First-principles data

formula & symmetry & functional & result \\
\hline
Ca3Zn2In2 & Cmmm & r2SCAN meta-GGA & single-crystal elastic constant C11 61.2 GPa; single-crystal elastic constant C12 33.3 GPa; single-crystal elastic constant C13 34.6 GPa; single-crystal elastic constant C22 62.5 GPa; single-crystal elastic constant C23 24.7 GPa; single-crystal elastic constant C33 48.8 GPa \\
LaPt3Ga2 & P6/mmm & r2SCAN meta-GGA & single-crystal elastic constant C11 258 GPa; single-crystal elastic constant C12 94.9 GPa; single-crystal elastic constant C13 109 GPa; single-crystal elastic constant C33 305 GPa; single-crystal elastic constant C44 61.7 GPa \\